DFT results

Compound & Symmetry & Method & Remark & Result \\
\hline
In2AlN3 & I-4m2, no. 119 & PBEsol & - & cell volume (12 atoms) 162.9 Å³ \\
Sn2Si2CGe3 & R3m, no. 160 & PBEsol & - & cell volume (hexagonal axes, Z = 3) 522.2 Å³; volume per atom 21.76 Å³ \\
TaV2 & I4/mmm & r²SCAN & - & unit cell volume (6 atoms) 92.28 Å³; volume per atom 15.38 Å³ \\
corundum-type vanadium trioxide & - & PBEsol & doubtful & cell volume V (hexagonal axes, Z = 6) 281.9 Å³ \\
MgSnPAs & Cc, no. 9 & r²SCAN & - & unit-cell volume 419.9 Å³; number of formula units Z 4 \\
CaZn2GaAl & I-4m2, no. 119 & PBEsol & - & cell volume 184.4 Å³; number of formula units Z 2 \\
Ti4RhPd3 & P4/mmm, no. 123 & r²SCAN & - & unit-cell volume 122.3 Å³; number of formula units Z 1 \\
V4AuAlB2 & Amm2, no. 38 & MACE-MPA-0 (machine-learned potential) & - & volume of the conventional unit cell (16 atoms) 206.4 Å³ \\